At the r²SCAN level, YPd4CuGa2 in R-3m shows a unit cell volume (hexagonal axes) of 389.0 Å³, a number of formula units Z of 3 and a volume per atom of 16.21 Å³.